Calculated properties

crystal & symmetry & case & theory & remark & work function [eV] \\
\hline
dicobalt germanide & - & (100) slab, about 7 Å thick, with Ir for the outermost Co & PBEsol & - & 4.84 \\
ErNi2P2 & I4/mmm & (114) surface, no spin & r2SCAN & - & 3.80 \\
Sm3Tl5(111) & No. 63 & top layer Sm, then Sm and 2 Tl & r2SCAN & - & 3.52 \\
V4Zn5(110) & No. 139 & top layer 3 Zn, then V2Zn & r2SCAN & - & 4.36 \\
Hf2Ta2C3(001) & No. 12 & - & r2SCAN & - & 3.89 \\
DyCr4Al8(100) & No. 139 & top layer Al, then Al and 4 Cr & r2SCAN & - & 4.57 \\
Zr5C4N & R-3m & (10-11) surface, ending in N over Zr & r2SCAN & - & 3.83 \\
Zr3GeSi(311) & No. 65 & - & r2SCAN & - & 3.69 \\
YGe(001) & No. 141 & top layer Y, then Ge & r2SCAN & - & 2.55 \\
Ti2Ga3(100) & No. 83 & 15.5 Å film & r2SCAN & - & 4.15 \\
Nb2CSTe & P3m1 & sheet, 3 layers & HISS & doubtful & 5.93 \\
MnRu6Si5 & Cmmm & (001) surface, ending in half a plane of Si over 3 Ru & r2SCAN & - & 4.82 \\
ordered Sr0.5Ca0.5Ge(102) & No. 26 & top layer Ge, then Ca & r2SCAN & - & 3.40 \\
ordered Mg1.5Cd0.5Au3(31-1) & No. 11 & - & r2SCAN & - & 4.31 \\
MnIr3Al2(10-10) & No. 164 & 7.3 Å film & optB88-vdW & - & 4.67 \\
UFe3B2(11-20) & No. 191 & top layer a half-occupied layer of Fe, then UFeB2 & r2SCAN & - & 4.05 \\
ordered Mn2Ga0.5Al0.5C(0001) & No. 187 & top layer Mn, then C, Mn and Al & r2SCAN & - & 4.73 \\
Ca2Zn5Si(100) & No. 63 & - & r2SCAN & - & 3.87 \\
1T-lithium titanium disulfide(10-10) & No. 164 & - & r2SCAN & - & 4.63 \\
Ti4NbGe3(10-12) & No. 162 & - & r2SCAN & - & 4.23 \\
TiNiSi & P-62m & (10-10) surface, 20.9 Å film & HSE06 & - & 3.52 \\
Hf3PtCu2Zn3(10-10) & No. 189 & 17.7 Å film & PBEsol & - & 3.92 \\
U2SbN2(101) & No. 139 & top layer U, then N & r2SCAN & - & 2.74 \\
Pt6Si5 & P21/m & (100) surface & r2SCAN & - & 4.60 \\